Calculated properties

CuGeP2 (I-42d, No. 122) by PET-MAD-S 1.6 (machine-learned potential) → frequency of the lowest Γ-point optical mode (negative values denote imaginary frequencies) 107.0 cm-1
Au2Ga4Pd (C2/m, No. 12) by r²SCAN → ρλ product along the least favorable axis 19.9 ×10⁻¹⁶ Ω m²
P6S18Zn4 (C2/m, No. 12), N-for-S substitution, site 4i at 0.4 0 0.12 by HSE06 → (−1/+1) transition level above the valence band 0.90 eV, (−1/+1) transition level below the conduction band 1.87 eV
AlIn3P4 (P-43m, No. 215) by r2SCAN's bands fitted to HSE06's (with spin-orbit coupling) → band gap used in the calculation (HSE06 with spin-orbit coupling) 2.04 eV
Hf3ZrN (Cm) by r²SCAN → unscreened plasma frequency 1.44 eV, root mean square (RMS) electron velocity on the Fermi surface 2.39 ×10⁵ m/s, ρλ 62.4 ×10⁻¹⁶ Ω m², smallest intraband plasma frequency 1.03 eV, ħω_p (max) 1.94 eV, ρλ product along the best axis 37.9 ×10⁻¹⁶ Ω m²
Ag2CdGeSe3Te (Cm), -1% uniaxial strain along [100] by PBEsol → mean atomic volume 26.9 A^3/atom
AcCuO3 (Pm-3m, No. 221) by r²SCAN → average Bader volume of Cu 7.1 Å³, average Bader volume of Ac 19.4 Å³, average Bader volume of O 11.1 Å³
NaCl-type ErP, Cu as a dilute alloying solute by r²SCAN (remark: it replaces P; with a chemical potential of -3.74 eV for the replaced atom) → solution enthalpy referenced to the pure solute element 0.00 eV